Computed values

* LiCrGeO4 [Imma], temperature: 300, mass of: Li, mass: 65.0: Boltzmann equation in r2SCAN, with Li's mass set to 65 mean width of the phonons, as a share of their frequency, at 300 K by the Boltzmann equation in r2SCAN, with one element's mass changed 0.90 %, share of the lattice thermal conductivity that is tunnelling between modes at 300 K by the Boltzmann equation in r2SCAN, with one element's mass changed 2.00 %, share of the heat-carrying phonons' scattering that is by four-phonon collisions at 300 K by the Boltzmann equation in r2SCAN, with one element's mass changed 5.0 %, free path beyond which half of the heat is carried at 300 K by the Boltzmann equation in r2SCAN, with one element's mass changed 93.0 nm